DFT results

| formula | symmetry | method | result |
|---|---|---|---|
| C11H12F6 | P-1 | r²SCAN with spin–orbit coupling | valence spin splitting 0.00 meV; valence spin splitting coefficient α 0.00 eV Å; conduction spin splitting 0.00 meV; conduction spin splitting coefficient α 0.00 eV Å |
| C8H8Cl3N3O4S2 | P-1, No. 2 | r²SCAN with spin–orbit coupling | valence spin splitting 0.00 meV; valence spin splitting coefficient α 0.00 eV Å; conduction spin splitting 0.00 meV; conduction spin splitting coefficient α 0.00 eV Å |
| Rb4SeS | P4/mmm, No. 123 | r²SCAN with spin–orbit coupling | valence spin splitting 0.00 meV; valence spin splitting coefficient α 0.00 eV Å; conduction spin splitting 0.00 meV; conduction spin splitting coefficient α 0.00 eV Å |
| NbSrO2N | P42/mcm, No. 132 | r²SCAN with spin–orbit coupling | valence spin splitting 0.00 meV; valence spin splitting coefficient α 0.00 eV Å; conduction spin splitting 0.00 meV; conduction spin splitting coefficient α 0.00 eV Å |
| BeAg2Cl4 | I-42m, No. 121 | r²SCAN with spin–orbit coupling | valence spin splitting 18 meV; valence spin splitting coefficient α 0.28 eV Å; conduction spin splitting 0.00 meV |
| C11H11N3O2S | P-1 | r²SCAN with spin–orbit coupling | valence spin splitting 0.00 meV; valence spin splitting coefficient α 0.00 eV Å; conduction spin splitting 0.00 meV; conduction spin splitting coefficient α 0.00 eV Å |
| Y3NTe3 | P21/c, No. 14 | r²SCAN with spin–orbit coupling | valence spin splitting 0.00 meV; valence spin splitting coefficient α 0.00 eV Å; conduction spin splitting 0.00 meV; conduction spin splitting coefficient α 0.00 eV Å |
| K2S2O6 | P321, No. 150 | r²SCAN with spin–orbit coupling | valence spin splitting 0.00 meV; conduction spin splitting 0.00 meV |
| Rb4IBr3 | I4/mmm, No. 139 | r²SCAN with spin–orbit coupling | valence spin splitting 0.00 meV; valence spin splitting coefficient α 0.00 eV Å; conduction spin splitting 0.00 meV; conduction spin splitting coefficient α 0.00 eV Å |
| CoCdIO6 | P312, No. 149 | r²SCAN with spin–orbit coupling | valence spin splitting 15 meV; valence spin splitting coefficient α 0.10 eV Å; conduction spin splitting 0.00 meV |
| AcNO5H2 | P21, No. 4 | r²SCAN with spin–orbit coupling | valence spin splitting 61 meV; valence spin splitting coefficient α 0.24 eV Å; conduction spin splitting 6 meV; conduction spin splitting coefficient α 0.09 eV Å |
| KTlCdSe2 | C2/m | r²SCAN with spin–orbit coupling | valence spin splitting 0.00 meV; valence spin splitting coefficient α 0.00 eV Å; conduction spin splitting 0.00 meV; conduction spin splitting coefficient α 0.00 eV Å |
| C13H19AlCl2N2 | C2/c, No. 15 | r²SCAN with spin–orbit coupling | valence spin splitting 0.00 meV; valence spin splitting coefficient α 0.00 eV Å; conduction spin splitting 0.00 meV; conduction spin splitting coefficient α 0.00 eV Å |
| Ba3P14 | P21/c, No. 14 | r²SCAN with spin–orbit coupling | valence spin splitting 0.00 meV; valence spin splitting coefficient α 0.00 eV Å; conduction spin splitting 0.00 meV; conduction spin splitting coefficient α 0.00 eV Å |
| GaNiHfLi | F-43m, No. 216 | r²SCAN with spin–orbit coupling | valence spin splitting 89 meV; conduction spin splitting 0.00 meV |
| C5H16Cl2MgO9P2 | P-1 | r²SCAN with spin–orbit coupling | valence spin splitting 0.00 meV; valence spin splitting coefficient α 0.00 eV Å; conduction spin splitting 0.00 meV; conduction spin splitting coefficient α 0.00 eV Å |
| RbScCl4 | Pbcn | r²SCAN with spin–orbit coupling | valence spin splitting 0.00 meV; valence spin splitting coefficient α 0.00 eV Å; conduction spin splitting 0.00 meV; conduction spin splitting coefficient α 0.00 eV Å |
| Ga2TiO5 | P21 | r²SCAN with spin–orbit coupling | valence spin splitting 0.00 meV; conduction spin splitting 0.00 meV |
| C14H12N2O4 | P-1, No. 2 | r²SCAN with spin–orbit coupling | valence spin splitting 0.00 meV; valence spin splitting coefficient α 0.00 eV Å; conduction spin splitting 0.00 meV; conduction spin splitting coefficient α 0.00 eV Å |
| C4H6FN3Zn | I-42d, No. 122 | r²SCAN with spin–orbit coupling | valence spin splitting 0.00 meV; conduction spin splitting 0.00 meV |
| K2Sn(SH)6 | R-3 | r²SCAN with spin–orbit coupling | valence spin splitting 0.00 meV; valence spin splitting coefficient α 0.00 eV Å; conduction spin splitting 0.00 meV; conduction spin splitting coefficient α 0.00 eV Å |
| C14H32N6 | P-1, No. 2 | r²SCAN with spin–orbit coupling | valence spin splitting 0.00 meV; valence spin splitting coefficient α 0.00 eV Å; conduction spin splitting 0.00 meV; conduction spin splitting coefficient α 0.00 eV Å |
| Zn4RbSb3O12 | R3, No. 146 | r²SCAN with spin–orbit coupling | valence spin splitting 5 meV; conduction spin splitting 0.00 meV |
| Sr3LiAs2H | Pnma, No. 62 | r²SCAN with spin–orbit coupling | valence spin splitting 0.00 meV; valence spin splitting coefficient α 0.00 eV Å; conduction spin splitting 0.00 meV; conduction spin splitting coefficient α 0.00 eV Å |
| Bi3LiO4Cl2 | Amm2, No. 38 | r²SCAN with spin–orbit coupling | valence spin splitting 13 meV; conduction spin splitting 180 meV; conduction spin splitting coefficient α 1.3 eV Å |
| LiBBr4 | P-42c, No. 112 | r²SCAN with spin–orbit coupling | valence spin splitting 0.00 meV; conduction spin splitting 0.00 meV |
| Be2AgCsF6 | C2/c, No. 15 | r²SCAN with spin–orbit coupling | valence spin splitting 0.00 meV; valence spin splitting coefficient α 0.00 eV Å; conduction spin splitting 0.00 meV; conduction spin splitting coefficient α 0.00 eV Å |
| Na2Se·5H2O | Cmcm, No. 63 | r²SCAN with spin–orbit coupling | valence spin splitting 0.00 meV; valence spin splitting coefficient α 0.00 eV Å; conduction spin splitting 0.00 meV; conduction spin splitting coefficient α 0.00 eV Å |
| Rb2O2F6 | P1, No. 1 | r²SCAN with spin–orbit coupling | valence spin splitting 0.00 meV; conduction spin splitting 0.00 meV |
| ScAcSrO4 | I4mm, No. 107 | r²SCAN with spin–orbit coupling | valence spin splitting 110 meV; conduction spin splitting 0.00 meV |
| ZnGeO3 | Pmma | r²SCAN with spin–orbit coupling | valence spin splitting 0.00 meV; valence spin splitting coefficient α 0.00 eV Å; conduction spin splitting 0.00 meV; conduction spin splitting coefficient α 0.00 eV Å |
| C12H14ClN3 | P-1, No. 2 | r²SCAN with spin–orbit coupling | valence spin splitting 0.00 meV; valence spin splitting coefficient α 0.00 eV Å; conduction spin splitting 0.00 meV; conduction spin splitting coefficient α 0.00 eV Å |